Computed values

Formula & Symmetry & Method & Remark & ΔH$_{mix}$ relative to CaF$_2$ (Fm$\bar{3}$m) and SrF$_2$ (Fm$\bar{3}$m) [meV atom⁻¹] \\
\hline
cubic ordered Sr$_{0.25}$Ca$_{0.75}$F$_2$ & Pm$\bar{3}$m & PW91 & doubtful: it includes the strain energy of another functional's geometry & 11.70 \\